Simulation summary

Task: estimate the r²SCAN result for Sr2CuZn4Ge3 [P-4m2, tetragonal] (remark: metallic, and in good metals electrons carry most of the heat).
Answer: transverse sound velocity 2.25 km/s, average sound velocity 2.51 km/s, Debye temperature 278 K and κ_min 0.67 W/m·K